Calculated properties

With LDA, we obtain for Sr4CdInSn2 (Pmm2) a density of states within about 0.4 eV of the Fermi level of 0.639 states/eV per atom.

With r2SCAN+rVV10, we obtain for C6H18MgN4O12S2 (P-1) an electrons per atom (filled shells, O 2p) of 5.0, a band centre from the valence band top (filled shells, O 2p) of -3.38 eV, an electrons per atom (filled shells, S 3p) of 1.5 and a band centre from the valence band top (filled shells, S 3p) of -6.92 eV.

With PBEsol, we obtain for NaCl-type MgSe (1.5 GPa) (remark: without LO-TO splitting) a highest zone-center phonon frequency of 203 cm⁻¹.

With r2SCAN with HSE06 band edges, we obtain for Zn-site Li in Mg2ZnSe2S (Cmc21) (Δμ at the growth limit of lowest defect ΔH_f) (remark: further charges may be stable) a formation energy with Fermi level at valence band top (charge +1) of 1.86 eV, a formation energy with Fermi level at valence band top (charge 0) of 1.00 eV and a formation energy with Fermi level at valence band top (charge -1) of 1.86 eV.